Simulation summary

Within r²SCAN, monoclinic La8CoAl2 (#12) is found to have a cell volume per atom of 29.9 A^3/atom.
A P substitutional on Ge (site 4 of 12) in monoclinic ordered Sn0.25Ge0.75 (#8) (1 out of 36) was studied in r2SCAN+SOC, where its DOS near EF (about ±0.4 eV) equals 0.106 states/eV per atom.
monoclinic Rb2LaBiSe4 (#10) was studied in r2SCAN+rVV10, where its ΔE_hull equals 3 meV atom⁻¹, its cohesive energy (E_coh) equals 3.90 eV per atom, its ρ equals 5.31 g/cm^3 and its formation energy per atom including spin-orbit coupling equals -1.460 eV per atom.
alpha-CsSO2F was studied in r²SCAN, where its ΔE_hull equals 53 meV atom⁻¹, its cohesive energy (E_coh) equals 3.96 eV per atom and its ρ equals 3.40 g/cm^3.